Fe2CsBr8 [No. 12] | r2SCAN+U+rVV10 | average Bader charge of Cs 0.87 e | average Bader charge of Fe 1.41 e | average Bader charge of Br -0.46 e
GaInScY [No. 216] | r2SCAN | average Bader charge of Y 1.41 e | average Bader charge of Sc 1.35 e | average Bader charge of In -1.42 e | average Bader charge of Ga -1.34 e
Ru2NiB2 [No. 127] | r2SCAN | average Bader charge of Ni 0.09 e | average Bader charge of Ru 0.17 e | average Bader charge of B -0.21 e
CrInZnS4 [No. 74] | r2SCAN | average Bader charge of Zn 0.99 e | average Bader charge of In 1.47 e | average Bader charge of Cr 1.44 e | average Bader charge of S -0.98 e
AlGaPt2La [No. 129] | r2SCAN | average Bader charge of La 1.66 e | average Bader charge of Pt -1.97 e | average Bader charge of Ga 0.37 e | average Bader charge of Al 1.91 e
ThSe2Cl2 [No. 12] | r2SCAN+rVV10 | average Bader charge of Th 2.38 e | average Bader charge of Se -0.50 e | average Bader charge of Cl -0.69 e
Sr2BrCl3 [No. 38] | r2SCAN+rVV10 | average Bader charge of Sr 1.63 e | average Bader charge of Br -0.80 e | average Bader charge of Cl -0.82 e
EuCsI2Cl [No. 127] | r2SCAN+rVV10 | average Bader charge of Cs 0.87 e | average Bader charge of Eu 1.50 e | average Bader charge of I -0.77 e | average Bader charge of Cl -0.83 e
Na2LiIrO4 [P2/m] | r2SCAN | average Bader charge of Na 0.87 e | average Bader charge of Li 0.90 e | average Bader charge of Ir 1.93 e | average Bader charge of O -1.14 e
K2Cs2TeO5 [No. 136] | r2SCAN | average Bader charge of Cs 0.86 e | average Bader charge of K 0.83 e | average Bader charge of Te 3.17 e | average Bader charge of O -1.31 e
LaIr2Ga3 [Cmcm] | r2SCAN | average Bader charge of La 1.53 e | average Bader charge of Ir -1.18 e | average Bader charge of Ga 0.27 e
C15H13Cl2CoN5S [P-1] | r2SCAN+rVV10 | average Bader charge of Co 1.17 e | average Bader charge of C 0.15 e | average Bader charge of N -0.64 e | average Bader charge of H 0.10 e | average Bader charge of S -0.12 e | average Bader charge of Cl -0.68 e
Mn2NbHf [No. 139] | r2SCAN | average Bader charge of Hf 0.91 e | average Bader charge of Nb -0.08 e | average Bader charge of Mn -0.41 e
AlSO5H [No. 15] | r2SCAN | average Bader charge of Al 2.63 e | average Bader charge of H 0.62 e | average Bader charge of S 4.17 e | average Bader charge of O -1.48 e
Zn5Rh6Cr [No. 65] | r2SCAN | average Bader charge of Cr 1.03 e | average Bader charge of Rh -0.54 e | average Bader charge of Zn 0.44 e
FeMnScSi2 [No. 119] | r2SCAN | average Bader charge of Sc 1.59 e | average Bader charge of Mn 0.21 e | average Bader charge of Fe -0.14 e | average Bader charge of Si -0.83 e
PtY4SeS2 [No. 10] | r2SCAN | average Bader charge of Y 1.78 e | average Bader charge of Pt -2.30 e | average Bader charge of Se -1.56 e | average Bader charge of S -1.63 e
Al4PdSi [No. 166] | r2SCAN | average Bader charge of Pd -3.85 e | average Bader charge of Al 1.65 e | average Bader charge of Si -2.74 e
AlZn2AuCa [No. 44] | r2SCAN | average Bader charge of Ca 1.43 e | average Bader charge of Au -1.81 e | average Bader charge of Zn -0.39 e | average Bader charge of Al 1.17 e
DyAgPb [P63mc] | r2SCAN | average Bader charge of Dy 1.55 e | average Bader charge of Ag -0.68 e | average Bader charge of Pb -0.87 e
Cr3V3Si2 [No. 25] | r2SCAN | average Bader charge of V 0.66 e | average Bader charge of Cr 0.14 e | average Bader charge of Si -1.20 e
C12H13N3O6 [No. 4] | r2SCAN+rVV10 | average Bader charge of C 0.35 e | average Bader charge of H 0.21 e | average Bader charge of O -0.95 e | average Bader charge of N -0.41 e
ZrCuRbS3 [No. 63] | r2SCAN | average Bader charge of Rb 0.83 e | average Bader charge of Cu 0.46 e | average Bader charge of Zr 2.17 e | average Bader charge of S -1.15 e
AuYBaTe2Se [No. 63] | r2SCAN+rVV10 | average Bader charge of Ba 1.41 e | average Bader charge of Y 1.90 e | average Bader charge of Au -0.32 e | average Bader charge of Te -1.00 e | average Bader charge of Se -1.00 e